According to PBEsol, hexagonal SrAuP [#187] has a conventional cell volume (Z = 3) of 202.2 Å³ and a volume per atom of 22.46 Å³.

At the r2SCAN+U+rVV10 level, triclinic LiMnO2 [#2] shows a conventional cell volume of 165.4 Å³ and a number of atoms in the cell of 16.

At the HSE06 level, monoclinic PbCd3S4 [#8] shows a conventional cell volume of 423.8 Å³ and a number of formula units Z of 2.

At the r2SCAN level, cubic CaFe4P12 [#204] shows a conventional cell volume of 471.2 Å³ and a number of formula units Z of 2.

According to r2SCAN+rVV10, tetragonal CdGa4As4S [#82] has a conventional cell volume (Z = 2) of 460.6 Å³ and a volume per atom of 23.03 Å³.

At the r2SCANh level, rhombohedral Li2Mg3Si2 [#160] shows a conventional cell volume (hexagonal axes, Z = 3) of 382.8 Å³.

At the PBEsol level, NaZnF3 [Pnma] shows a conventional cell volume (Z = 4) of 234.8 Å³.

At the r2SCAN level, orthorhombic MnSn4Te5 [#31] shows a conventional cell volume of 662.0 Å³ and a number of formula units Z of 2.

According to r2SCAN+rVV10, vacancy-ordered double perovskite Rb2PdBr6 has a conventional cell volume of 1099 Å³ and a number of atoms in the cell of 36.

At the r2SCAN+U level, cubic ErCu3Fe4O12 [#204] shows a conventional cell volume of 397.6 Å³ and a number of atoms in the cell of 40.

At the r2SCAN level, orthorhombic Ce11Ni4In9 [#65] shows a conventional cell volume of 1237 Å³ and a number of atoms in the cell of 48.

At the r2SCAN level, LiAu2Ga [P4/mmm] shows a conventional cell volume of 63.44 Å³ and a number of formula units Z of 1.

At the PBEsol level, orthorhombic TaAs [#62] shows a conventional cell volume (8 atoms) of 139.0 Å³.

According to MACE-MPA-0 (machine-learned potential), tetragonal Pt6PbSb [#123] has a conventional cell volume of 138.9 Å³ and a number of atoms in the cell of 8.

At the PBEsol level, orthorhombic Al5Bi3Se3 [#25] shows a conventional cell volume of 326.8 Å³ and a number of atoms in the cell of 11.

According to PBEsol, hexagonal Ti2Sn [#194] has a conventional cell volume (Z = 2) of 106.2 Å³ and a volume per atom of 17.69 Å³.

According to r2SCAN, cubic SrO [#221] has a conventional cell volume of 29.88 Å³ and a number of formula units Z of 1.

At the r2SCAN+U+rVV10 level, monoclinic FeCl2 [#12] shows a conventional cell volume (6 atoms) of 129.3 Å³.

According to rev-vdW-DF2, orthorhombic WHfSe4 [#31] has a conventional cell volume of 268.5 Å³, a number of atoms in the cell of 12 and a volume per atom of 22.37 Å³.

At the SevenNet-0 (machine-learned potential) level, tetragonal NbNiSi [#131] shows a conventional cell volume (Z = 2) of 93.19 Å³.

At the r2SCAN+rVV10 level, ilmenite ZnSnO3 shows a conventional cell volume (hexagonal axes) of 339.6 Å³, a number of formula units Z of 6 and a volume per atom of 11.32 Å³.

At the PBEsol level, cubic TiTe2 [#227] shows a conventional cell volume (48 atoms) of 1260 Å³.

At the PET-MAD-S 1.6 (machine-learned potential) level, orthorhombic Mo2RhPt [#47] shows a conventional cell volume of 59.21 Å³ and a number of formula units Z of 1.

At the r2SCAN level, cubic Li2LaMg [#216] shows a conventional cell volume of 427.5 Å³ and a number of formula units Z of 4.